According to r2SCAN, Ba24TiNb15O64 (R3m) (remark: the magnetic order is undecided) has a net magnetic moment of 1.00 μB/formula unit.

According to r2SCAN, Ba2SrAl2N4 (No. 62) has a net magnetic moment of 0.00 μB/formula unit.

At the HSE06+D3 level, ZnGa2GeN4 (I-42m) shows a net magnetic moment of 0.00 μB/formula unit.

According to r2SCAN, Ba3Fe2PbO9 (No. 164) (remark: not the ground state) has a net magnetic moment of 8.00 μB/formula unit.

According to rev-vdW-DF2, Cu2GeTe2 (No. 166) has a net magnetic moment of 0.00 μB/formula unit.

At the LDA level, BiVSe4 (No. 187) (remark: another spin order may be lower) shows a net magnetic moment of 0.78 μB/formula unit.

According to r2SCAN, LaPd4Sb2 (No. 136) has a net magnetic moment of 0.00 μB/formula unit.

According to PBEsol, CrNb6O4 (No. 123) (remark: the magnetic order is undecided) has a net magnetic moment of 1.85 μB/formula unit.

According to AM05, Ce3Al (P63/mmc) has a net magnetic moment of 0.00 μB/formula unit.

At the r2SCAN level, CaCoN (No. 131) shows a net magnetic moment of 0.00 μB/formula unit.

According to r2SCAN+U+rVV10, Ni(NH3)2C2O4 (No. 15) has a net magnetic moment of 0.00 μB/formula unit.

At the HSE03 level, Mo3Mn (Cmmm) (remark: other calculations of this phase find no net moment) shows a net magnetic moment of 3.66 μB/formula unit.

At the r2SCAN level, ScMnNi (No. 74) shows a net magnetic moment of 3.01 μB/formula unit.

According to PBE, LaCoCuSi2 (No. 119) has a net magnetic moment of 0.71 μB/formula unit.

According to rMS-RPBEl, V4Mn3Mo (No. 229) (remark: doubtful; another spin order may be lower) has a net magnetic moment of 0.73 μB/formula unit.

At the PBEsol level, SrNi3O4 (No. 65) (remark: another spin order may be lower) shows a net magnetic moment of 1.71 μB/formula unit.

At the r2SCAN level, Fe3Ni4Al (No. 139) shows a net magnetic moment of 11.06 μB/formula unit.

According to r2SCAN+rVV10, BeSnF4 (No. 62) has a net magnetic moment of 0.00 μB/formula unit.

According to HSE06, Fe2ClI5 (No. 38) (remark: another spin order may be lower) has a net magnetic moment of 8.01 μB/formula unit.

At the PBE+U level, ScMnWO6 (C2/c) (remark: another spin order may be lower) shows a net magnetic moment of 4.00 μB/formula unit.

At the r2SCAN+rVV10 level, BaIrP (No. 198) shows a net magnetic moment of 0.00 μB/formula unit.

According to r2SCAN, SrMg3Ga2 (P6/mmm) has a net magnetic moment of 0.00 μB/formula unit.

According to vdW-DF-cx+U, LaCu2O4 (No. 88) (remark: other calculations of this phase find no net moment) has a net magnetic moment of 0.71 μB/formula unit.

According to r2SCAN+rVV10, InZrSbO6 (No. 30) has a net magnetic moment of 0.00 μB/formula unit.